Calculated properties

Crystal; Space group; Theory; Unit cell volume (hexagonal axes, 6 atoms) [Å³]
rhombohedral MgAg; R-3m, rhombohedral; PBE; 114.1